Simulation summary

## In3AlAs4 [R3m]
PBEsol results
lowest optical-branch frequency at the BZ center (negative for an imaginary mode): 35.62 1/cm

## Ca3(AsO4)2 [R-3m], holes
HSE06 + SOC results
Seebeck coefficient α for a doping density of 1e+18/cm³ at 600 K: 813 μV K⁻¹
Seebeck coefficient α for a doping density of 1e+19/cm³ at 600 K: 615 μV K⁻¹
Seebeck coefficient α for a doping density of 1e+20/cm³ at 600 K: 417 μV K⁻¹
Seebeck coefficient α for a doping density of 1e+21/cm³ at 600 K: 225 μV K⁻¹

## CsAuTeSe2 [C2/c]
PBEsol results
cell parameter a: 6.764 Å
b lattice parameter: 12.98 Å
unit-cell parameter c: 7.635 Å
mass per unit volume: 6.411 g/cm3
average nearest-neighbor distance: 2.685 Å
∠(a, c) of the conventional cell: 108.1 deg

## Sb2SnSe5 [P1]
rVV10 results
atomic volume: 33.3 Å^3/atom

## MgPd3Zn3 [R-3m]
r²SCAN results
perceptual lightness L*: 84
a* coordinate in CIELAB color space: 4
colour coordinate b*: 13
chroma in the CIE L*a*b* colour space: 13

## SrAg2S2 [P-3m1]
r²SCAN results
B0: 61 GPa

## Cs2Sc2PaTe6 [C2/m]
r²SCAN+rVV10 results
E_above_hull: 7 meV per atom
energy of cohesion: 4.27 eV/atom
mass per unit volume: 5.17 g/cm3
formation energy with SOC: -1.371 eV/atom

## Y2CS [P6_3/mmc]
HSE06 results
magnetization M: 0.00 μB/atom

## tetragonal CdSnAs2(110) grown on zinc-blende ZnTe(110)
r²SCAN+rVV10 with HSE06 band edges results
remark: not checked against measurements
hole barrier from CdSnAs2 into ZnTe: 0.22 eV
electron barrier from ZnTe into CdSnAs2: -1.62 eV

## Ta4NiAs [I422]
r²SCAN results
remark: metallic, and in good metals electrons carry most of the heat
Pugh's ductility index (B/G): 1.75
longitudinal sound velocity vL: 5.25 km s⁻¹
transverse speed of sound: 2.99 km s⁻¹
average sound velocity: 3.32 km s⁻¹
θD: 393 K
minimum lattice thermal conductivity κ_min: 0.98 W/m·K

## Ru3CoAgAl5 [Cm], neutral aluminum vacancy defect (Vac_Al) (next to 2 Ag, 4 Al, 1 Co and 3 Ru), supercell size: 30 atoms
r²SCAN results
density of states N(E) averaged over approximately EF ± 0.4 eV: 0.394 states/eV per atom
spin polarisation near the Fermi level: -19.09 %
total spin magnetic moment of the cell: 8.102 Bohr magnetons
highest spin moment of any atom: 2.256 Bohr magnetons

## AgCuZnSiTe4 [I-4], holes
HSE06 + SOC results
(PF/τ)_max (300 K): 5.2 ×10¹⁰ W/(m K² s)
(PF/τ)_max (600 K): 20 ×10¹⁰ W/(m K² s)
(PF/τ)_max (900 K): 40 ×10¹⁰ W/(m K² s)

## HfMgB4 [P6/mmm], 1/1 SL
PBEsol results
density of states N(E) averaged over approximately EF ± 0.4 eV: 0.136 states/eV per atom
arithmetic mean of the Voigt and Reuss shear moduli: 145.0 GPa
VRH Young's modulus: 346.2 GPa
stiffness matrix element C11: 543.7 GPa
stiffness matrix element C12: 38.41 GPa
stiffness matrix element C13: 57.00 GPa

## CrCo2Zn [P4/mmm]
r²SCAN results
number of electrons in occupied 3d states per Cr atom: 5.2
EF-referenced center of mass of the occupied Cr 3d partial DOS: -2.33 eV
number of electrons in occupied 3d states per Co atom: 7.8
EF-referenced center of mass of the occupied Co 3d partial DOS: -2.39 eV
number of electrons in occupied 3d states per Zn atom: 10
EF-referenced center of mass of the occupied Zn 3d partial DOS: -7.29 eV

## Hf4SnS8 [R-3m]
r²SCAN results
bare Drude plasma energy: 2.82 eV
lowest unscreened intraband plasma energy over electric-field directions: 0.51 eV
lowest plasmon energy: 1.34 eV
width Δ(ħω) of the transparency band above the plasmon: 0.00 eV
fraction of incident sunlight absorbed by an opaque specimen: 68 %
daylight transmittance of a 10 nm film: 77 %

## SrYLuH8 [Pmmm], 1/1 SL
PET-OMAD-S (machine-learned potential) results
B0: 43 GPa

## PrNiGe2 [Cmcm], (001) slab, PrNiGe2 termination above PrNiGe2
r²SCAN results
work function: 3.94 eV

## Pb2(BO3)Br [P321], bromine vacancy defect (Vac_Br), in the growth limit that most favours this defect
r²SCAN with HSE06 band edges results
energy of formation for net charge +1 with the electron chemical potential at the VBM: -1.96 eV
energy of formation for net charge 0 with the electron chemical potential at the VBM: 1.45 eV
energy of formation for net charge -1 with the electron chemical potential at the VBM: 5.16 eV

## hexagonal HfB2
r²SCAN results
phonon-induced electrical resistivity parallel to the basal plane at 300 K: 4.691 μΩ·cm
dimensionless electron–phonon coupling λel-ph: 0.134
electron mean free path (EMFP) at 300 K: 45.76 nm
observed: resistivity = 11 μΩ cm

## Nb2SiTe4 [P2/m]
r²SCAN+rVV10 results
number of electrons in occupied 4d states per Nb atom: 4.3
EF-referenced center of mass of the occupied Nb 4d partial DOS: -2.65 eV
number of electrons in occupied 3p states per Si atom: 2.7
number of electrons in occupied 5s states per Te atom: 1.8
EF-referenced center of mass of the occupied Te 5s partial DOS: -11.40 eV
number of electrons in occupied 5p states per Te atom: 4.1

## C14H14MnN2O5S2 [C2/c]
r²SCAN+rVV10 results
remark: without LO-TO splitting
highest Γ-point phonon frequency: 3541 1/cm

## MgSeO4 [Cmcm], magnesium vacancy defect (Vac_Mg)
r²SCAN with HSE06 band edges results
0–0 transition energy for electron capture starting from charge state -1: 2.84 eV
Franck–Condon shift for electron capture at charge -1: 1.27 eV
average phonon energy for electron capture in charge state -1: 82 meV
lower-bound Huang-Rhys factor for capture of an electron by the defect with charge -1: 15.5
classical activation energy for non-radiative electron capture by a centre of charge -1: 0.48 eV
emission peak energy for radiative electron capture in charge state -1: 1.57 eV

## Tl2Ba2CuO6 [Cmce]
r²SCAN results
DOS at EF with SOC: 0.08 per eV per atom

## CaSc2O4 [Fd-3m]
HSE06 results
mass per unit volume: 3.464 g/cm3
average nearest-neighbor distance: 2.140 Å
cell parameter a: 9.061 Å
average distance from the Sc site to its 6 nearest neighbors: 2.127 Å
observed: CaSc2O4 (Pnma): density = 3.89 g/cm³